[r²SCAN] trigonal NaSr2Ta3O9 (01-11) (space group P-3c1): surface energy = 1.22 J/m²
[r²SCAN] cubic HfTaTc2 (3 3 1) (space group Fm-3m): surface energy = 3.05 J/m²
[HISS] CdSnZnO3 (space group P21/m), (010) surface, 8.8 Å film (remark: doubtful: it includes the strain energy of another functional's geometry): surface energy = 0.58 J/m²
[GGA-PBEsol] triclinic Mg6InBi5 (0 1 0) (space group P-1), film 19.6 angstroms in thickness: surface energy = 0.47 J/m²